First-principles data

compound	theory	remark	result	observed
P6/mmm LaCu2(10-10) deposited on R3m InGaZnO4(11-20)	r²SCAN+rVV10 with HSE06 band edges	this method failed a lab check: a barrier's change between two metals on one substrate	n-type Schottky barrier height 0.11 eV; p-type Schottky barrier height 2.88 eV	-
amorphous Nb0.6Al0.4O2.1 on GaN	r²SCAN with hybrid band edges	a learned potential made the glass; this method failed a lab check: barrier for electrons	ΔE_c (Nb0.6Al0.4O2.1 relative to GaN) 1.201 eV	-
I4/mmm In(001) deposited on Pbca HfO2(010)	r²SCAN+rVV10 with HSE06 band edges	this method failed a lab check: a barrier's change between two metals on one substrate	n-type Schottky barrier height 1.44 eV; p-type Schottky barrier height 4.57 eV	-
I41/amd YSi2(001) deposited on Fm-3m Cs2PtCl6(110)	r²SCAN+rVV10 with HSE06 band edges	this method failed a lab check: a barrier's change between two metals on one substrate	n-type Schottky barrier height 0.500 eV; p-type Schottky barrier height 2.65 eV	-
Fm-3m YP(100) deposited on Fm-3m BaO(100)	r²SCAN+rVV10 with HSE06 band edges	this method failed a lab check: a barrier's change between two metals on one substrate	n-type Schottky barrier height 0.226 eV; p-type Schottky barrier height 3.00 eV	-
P21/c MoO2(10-1) deposited on Pca21 HfO2(210)	r²SCAN+rVV10 with HSE06 band edges	this method failed a lab check: a barrier's change between two metals on one substrate	n-type Schottky barrier height 2.46 eV; p-type Schottky barrier height 3.58 eV	-
Pt2Si on top of Si(001), with segregated Mg	r²SCAN with HSE06 band edges	this method failed its lab check	n-type Schottky barrier height 0.50 eV; p-type Schottky barrier height 0.62 eV	-
Fm-3m TaC(100) deposited on P63/mmc BaAgSb(10-10)	r²SCAN+rVV10 with HSE06 band edges	this method failed a lab check: a barrier's change between two metals on one substrate	n-type Schottky barrier height 0.452 eV; p-type Schottky barrier height -0.0976 eV	-
Fm-3m InTe(100) deposited on Pca21 ZrO2(100)	r²SCAN+rVV10 with HSE06 band edges	this method failed a lab check: a barrier's change between two metals on one substrate	n-type Schottky barrier height 1.75 eV; p-type Schottky barrier height 3.75 eV	-
Ir(111)/Ga2O3(11−20) (corundum structure) stack	r²SCAN+rVV10 with HSE06 band edges	-	n-type Schottky barrier height 1.38 eV	Ir on Ga2O3 (β): Schottky barrier for electrons 1.29 eV (n-type, e-beam evaporated contact, ideality factor 1.45, I-V)
ScB12 on top of c-BN(110)	r²SCAN with HSE06 band edges	this method failed its lab check	n-type Schottky barrier height 2.52 eV; p-type Schottky barrier height 3.26 eV	-
monolayer PdSe2 supported on PtTe	r²SCAN+rVV10 with HSE06 band edges	this method failed a lab check: a barrier's change between two contacts, against spectra	n-type Schottky barrier height 1.135 eV; p-type Schottky barrier height 1.11 eV	-
Rh(111)/MgSiN2(100) (β-NaFeO2 type) stack	r²SCAN+rVV10 with HSE06 band edges	-	n-type Schottky barrier height 3.33 eV	-
I4/mcm Ta5Si3(110) deposited on P61 In2Se3(10-10)	r²SCAN+rVV10 with HSE06 band edges	this method failed a lab check: a barrier's change between two metals on one substrate	n-type Schottky barrier height 0.639 eV; p-type Schottky barrier height 1.23 eV	-
Cmcm NbB(010) on Fm-3m MgO(100)	r²SCAN+rVV10 with HSE06 band edges	this method failed a lab check: a barrier's change between two metals on one substrate	n-type Schottky barrier height 2.11 eV; p-type Schottky barrier height 4.59 eV	-
amorphous Al2Si2O7 on monolayer MoS2	r²SCAN with hybrid band edges	a learned potential made the glass; this method failed its lab check	ΔE_c (Al2Si2O7 relative to MoS2) 2.692 eV; ΔE_v (MoS2 relative to Al2Si2O7) 3.774 eV	-
P4/mmm FePt(101) deposited on R-3c RhF3(11-20)	r²SCAN+rVV10 with HSE06 band edges	this method failed a lab check: a barrier's change between two metals on one substrate	n-type Schottky barrier height 1.46 eV; p-type Schottky barrier height 1.74 eV	-
TiSi on top of Ga2AsSb(110)	r²SCAN with HSE06 band edges	this method failed a lab check: a barrier's change between two contacts on one III–V crystal; this method failed a lab check: a barrier's change between two nitrides or other such compounds on Si or Ge	n-type Schottky barrier height 0.0631 eV; p-type Schottky barrier height 0.349 eV	-
Cmcm CrB(010) deposited on P-4m2 AlInAs2(001) [zincblende (100)]	r²SCAN+rVV10 with HSE06 band edges	this method failed a lab check: a barrier's change between two metals on one substrate	n-type Schottky barrier height 0.708 eV; p-type Schottky barrier height 0.690 eV	-
Ta2Si on top of Si(001), with segregated Ge	r²SCAN with HSE06 band edges	this method failed its lab check	n-type Schottky barrier height 0.38 eV; p-type Schottky barrier height 0.74 eV	-
Im-3m Ta(110) deposited on I4/mmm Sr4P2O(001), lattice match 3	r²SCAN+rVV10 with HSE06 band edges	this method failed a lab check: a barrier's change between two metals on one substrate	n-type Schottky barrier height -0.152 eV; p-type Schottky barrier height 2.06 eV	-
I4/mcm TiSb2(112) deposited on P42/mnm MgF2(101)	r²SCAN+rVV10 with HSE06 band edges	this method failed a lab check: a barrier's change between two metals on one substrate	n-type Schottky barrier height 2.87 eV; p-type Schottky barrier height 6.76 eV	-
P63/mmc Mg(0001) on F-43m ScPtSb(110)	r²SCAN+rVV10 with HSE06 band edges	this method failed a lab check: a barrier's change between two metals on one substrate	n-type Schottky barrier height 0.636 eV; p-type Schottky barrier height 0.141 eV	-
Im-3m Mo(110) deposited on Fm-3m SrO(100), lattice match 2	r²SCAN+rVV10 with HSE06 band edges	this method failed a lab check: a barrier's change between two metals on one substrate	n-type Schottky barrier height 1.40 eV; p-type Schottky barrier height 3.37 eV	-
Fm-3m Ag(100) deposited on I4/mmm Cs2HgO2(110), lattice match 3	r²SCAN+rVV10 with HSE06 band edges	this method failed a lab check: a barrier's change between two metals on one substrate	n-type Schottky barrier height 1.09 eV; p-type Schottky barrier height 2.31 eV	-
Cmcm FeAl6(111) on C2/c ZnSiO3(010)	r²SCAN+rVV10 with HSE06 band edges	this method failed a lab check: a barrier's change between two metals on one substrate	n-type Schottky barrier height 1.51 eV; p-type Schottky barrier height 4.04 eV	-
I4/mmm In(101) deposited on P-43m Cu3TaSe4(110)	r²SCAN+rVV10 with HSE06 band edges	this method failed a lab check: a barrier's change between two metals on one substrate	n-type Schottky barrier height 0.911 eV; p-type Schottky barrier height 1.48 eV	-
LaGe on top of Si(110)	r²SCAN with HSE06 band edges	-	n-type Schottky barrier height 0.465 eV; p-type Schottky barrier height 0.654 eV	-
amorphous Ti0.8Ga0.2O1.63N0.18 on 4H-SiC	r²SCAN with hybrid band edges	a learned potential made the glass; this method failed a lab check: barrier for electrons	ΔE_c (Ti0.8Ga0.2O1.63N0.18 relative to 4H-SiC) -0.453 eV	-
monolayer PtS2 supported on Nb2CS2	r²SCAN+rVV10 with HSE06 band edges	this method failed a lab check: a barrier's change between two contacts, against spectra	n-type Schottky barrier height 1.482 eV; p-type Schottky barrier height 1.169 eV	-
R-3m PtCoO2(01-12) deposited on P42/mnm TiO2(100)	r²SCAN+rVV10 with HSE06 band edges	this method failed a lab check: a barrier's change between two metals on one substrate	n-type Schottky barrier height 0.50 eV; p-type Schottky barrier height 2.88 eV	-
Os(0001)/LaInO3(100) (orthorhombic perovskite type) stack	r²SCAN+rVV10 with HSE06 band edges	-	n-type Schottky barrier height 1.80 eV	-